Calculated properties

crystal  symmetry  case  method  remark  result
Sc2HfNi9  #194  -  r2SCAN  -  orbital-resolved DOS at EF for Sc 3d (eV⁻¹ per Sc atom) 0.39; orbital-resolved DOS at EF for Hf 5d (eV⁻¹ per Hf atom) 0.70; orbital-resolved DOS at EF for Ni 3d (eV⁻¹ per Ni atom) 0.78
Cd2Zn3S4Se  I-4m2  -  PBEsol  -  lowest optical-branch frequency at the BZ center (negative for an imaginary mode) 34.53 cm^-1
Li5Ni9P7  #174  -  r2SCAN  -  volume per atom 11.9 Å³ per atom
SrBeF4  P21/c  holes  r2SCAN with spin–orbit coupling  The holes are so heavy that they may hop rather than move in bands, which the calculation assumes  peak thermoelectric power factor per relaxation time at room temperature 9.7 ×10¹⁰ W/(m K² s); peak thermoelectric power factor per relaxation time at 600 K 11 ×10¹⁰ W/(m K² s); peak thermoelectric power factor per relaxation time at 900 K 10 ×10¹⁰ W/(m K² s)
aluminum-nitrogen-oxygen glass (42.9 at.% Al, 14.3 at.% N and 42.9 at.% O)  -  -  r2SCAN+rVV10  a learned potential made the glass  mass density (ρ) 3.15 g/cc
IrF3  R-3c  (11-20) surface, 4.9 Å film  PBEsol  -  γ_surf 1.19 J/m²
cesium tellurate  #62  -  r2SCAN  -  bulk modulus B 21 GPa
BaAu2P4  #70  interstitial H atom (H_i)  r2SCAN with HSE06 band edges  further charges may be stable  transition level ε(-1/+1) measured from the VBM 0.67 eV; transition level ε(-1/+1) measured down from the CBM 0.01 eV
TiV7O12  P1  -  r2SCAN+U  -  energy separation to the next valence band of the same spin 0.39 eV
Ra3Sr3SO5  #8  -  r2SCAN  -  calculated density 6.490 g/cc; mean NN distance 2.578 Å; cell length a 6.997 Å; b lattice parameter 11.85 Å; cell length c 6.903 Å; β angle of the conventional unit cell 109.7 degrees
CoCr2O4  I41/amd  Cu substituting for Co, 1 in 4  r2SCAN  -  substitution energy 1.40 eV
IrPdGa2  #123  -  r2SCAN  -  400–700 nm absorption cross section per volume of a sphere in water in the small-particle limit 17 μm²/μm³; 700–1350 nm absorption cross section per volume of a sphere in water in the small-particle limit 7.7 μm²/μm³